DFT results

Task: estimate the DFT (r2SCAN) result for Sn in Rh at 400 K.
Answer: free energy of grain boundary segregation -0.482 eV, solute segregation energy at the strongest trapping site -0.615 eV and solute misfit volume 5.437 Å3